Computed values

| crystal | space group | theory | cell volume per atom [Å³/atom] |
|---|---|---|---|
| L12 PdAu3 | Pm-3m | HSE06+D3 | 16.0 |